- CS2 (No. 136): LDA cell volume V 137.9 Å³, number of formula units Z 2
- TaNF2 (No. 61): r2SCAN+rVV10 cell volume V (Z = 8) 376.3 Å³
- K2NiS2 (No. 72): r2SCAN+rVV10 cell volume V 497.8 Å³, number of formula units Z 4
- SnTe2 (P63mc): r2SCAN+rVV10 cell volume V (Z = 2) 191.1 Å³
- LiBC (No. 194): r²SCAN cell volume V 45.44 Å³, number of atoms in the cell 6
- SrY4Si3O13 (P-6): r²SCAN cell volume V 524.2 Å³, number of formula units Z 2
- SiC2 (No. 164): optB86b-vdW cell volume V 55.28 Å³, number of formula units Z 2, volume per atom 9.213 Å³
- Hf2TiN3 (No. 164): PET-MAD-S 1.6 (machine-learned potential) cell volume V (6 atoms) 65.87 Å³, volume per atom 10.98 Å³